Calculated properties

CuLa2Sb4 (P-4m2, no. 115) / r²SCAN / electron-phonon resistivity at 300 K 27 μΩ-cm
RhCoAs (Pnma, no. 62) / r²SCAN / magnetization M 0.3 Bohr magnetons per atom
La2MoO6 (I-42m), La 3d core level, reference: fcc lanthanum, in space group 225 / r²SCAN / initial-state component of the XPS chemical shift -3.72 eV
RuGd3 (Pnma, no. 62) / r²SCAN / principal EFG component V_zz at the Ru site 5.90 ×10²¹ V/m² / electric field gradient asymmetry η at the ruthenium nucleus 0.73 / Ru quadrupolar coupling constant C_Q (absolute value) 65.6 MHz / highest pure quadrupole resonance frequency of ruthenium 18.1 MHz
Au6AgLa2 (P-3m1, no. 164) / r²SCAN / unscreened Drude plasma energy 4.43 eV / lowest bare plasma energy over all polarisations 3.86 eV / lowest plasmon frequency 10.41 eV / plasmonic quality factor −ε_1/ε_2 at 633 nm 0.66 / solar energy absorption of an opaque layer 39 % / light transmittance τ_v of a 10 nm layer 40 %
CuCrS2 (R3m), (11-20) surface, 6.9 Å film / GGA-PBEsol / largest single-site spin moment (m_max) 2.897 Bohr magnetons
K2RbCsOBr2 (I4mm, no. 107) / r2SCAN+rVV10 shifted to the HSE06 gap / ordinary index n_o at 589 nm (E ⊥ c) 1.66 / refractive index along the c axis at 589 nm 1.77
LaCm3O4Cl4 (Amm2, no. 38) / r2SCAN shifted to the HSE06 gap / index of refraction along a at a wavelength of 589 nm 2.05 / real part of the refractive index for E ∥ b at 589 nm 2.05 / refractive index along the c axis at 589 nm 2.02
GaBr2I (C2/m, no. 12), at 1 GPa / rVV10 / lowest optical-branch frequency at the BZ center (negative for an imaginary mode) 18.13 cm^-1
BaMgPdSn2 (I-4m2) / r²SCAN / unscreened plasma frequency 4.40 eV / root-mean-square Fermi velocity 7.21 ×10⁵ m/s / product of resistivity and mean free path 18.8 ×10⁻¹⁶ Ω m² / min. plasma freq. 4.23 eV / highest plasma frequency ω_p in any direction 4.70 eV / ρ_0λ along the best axis 17.1 ×10⁻¹⁶ Ω m²
HfPtPb (F-43m), on the lattice of HfNiPb / r2SCAN0 / theoretical E_g^dir 3.481 eV
a-Si0.37Al0.33La0.3O1.685 / r²SCAN (remark: a learned potential made the glass) / DC dielectric constant 11.426